With G0W0 from r²SCAN (with r²SCAN's spin-orbit coupling added), we obtain for LiSbP₂Se₆ in #163 a computed direct bandgap Eg,dir (G0W0 with SOC) of 2.17 eV and a computed energy difference between the lowest direct and fundamental quasiparticle gaps (G₀W₀ including spin–orbit coupling) of 0.18 eV.
With G0W0 from r²SCAN (with r²SCAN's spin-orbit coupling added), we obtain for Sr₂GeP₄ in #122 a computed direct bandgap Eg,dir (G0W0 with SOC) of 1.48 eV and a computed energy difference between the lowest direct and fundamental quasiparticle gaps (G₀W₀ including spin–orbit coupling) of 0.03 eV.
With G0W0 from r²SCAN (with r²SCAN's spin-orbit coupling added), we obtain for Hg₂I₃Br in #8 a computed direct bandgap Eg,dir (G0W0 with SOC) of 3.18 eV and a computed energy difference between the lowest direct and fundamental quasiparticle gaps (G₀W₀ including spin–orbit coupling) of 0.12 eV.
Calculations on BaSrNH in P3m1 with G0W0 from r²SCAN (with r²SCAN's spin-orbit coupling added) yield a computed direct bandgap Eg,dir (G0W0 with SOC) of 2.96 eV and a computed energy difference between the lowest direct and fundamental quasiparticle gaps (G₀W₀ including spin–orbit coupling) of 0.15 eV.
Calculations on AlGaK₂Te₄ in #121 with G0W0 from r²SCAN (with r²SCAN's spin-orbit coupling added) yield a computed direct bandgap Eg,dir (G0W0 with SOC) of 2.62 eV and a computed energy difference between the lowest direct and fundamental quasiparticle gaps (G₀W₀ including spin–orbit coupling) of 0.33 eV.
With G0W0 from r²SCAN (with r²SCAN's spin-orbit coupling added), we obtain for ZrSe2Cl2 in C2/m a computed direct bandgap Eg,dir (G0W0 with SOC) of 2.24 eV and a computed energy difference between the lowest direct and fundamental quasiparticle gaps (G₀W₀ including spin–orbit coupling) of 0.07 eV.
With G0W0 from r²SCAN, we obtain for LiAlCl₄ (lithium aluminum chloride) in #82 a computed direct bandgap Eg,dir (G0W0 with SOC) of 9.34 eV and a computed energy difference between the lowest direct and fundamental quasiparticle gaps (G₀W₀ including spin–orbit coupling) of 0.21 eV.
Calculations on TaLiRb₂O₄ in #36 with G0W0 from r²SCAN (with r²SCAN's spin-orbit coupling added) yield a computed direct bandgap Eg,dir (G0W0 with SOC) of 6.55 eV and a computed energy difference between the lowest direct and fundamental quasiparticle gaps (G₀W₀ including spin–orbit coupling) of 0.05 eV.
Calculations on NaKSb₂S₄ in #5 with G0W0 from r²SCAN (with r²SCAN's spin-orbit coupling added) yield a computed direct bandgap Eg,dir (G0W0 with SOC) of 2.32 eV and a computed energy difference between the lowest direct and fundamental quasiparticle gaps (G₀W₀ including spin–orbit coupling) of 0.00 eV.
With G0W0 from r²SCAN (with r²SCAN's spin-orbit coupling added), we obtain for cubic perovskite thallium magnesium fluoride a computed direct bandgap Eg,dir (G0W0 with SOC) of 6.89 eV and a computed energy difference between the lowest direct and fundamental quasiparticle gaps (G₀W₀ including spin–orbit coupling) of 0.07 eV.